| Crystal | Symmetry | Theory | ρ_ab (phonon-limited, 300 K) [μΩ-cm] | Electron-phonon coupling constant λ | Conduction-electron mean free path at 300 K [nm] |
|---|---|---|---|---|---|
| hexagonal Ti₄SnC₂Se | P6̄m2 | r2SCAN | 21.39 | 0.303 | 7.160 |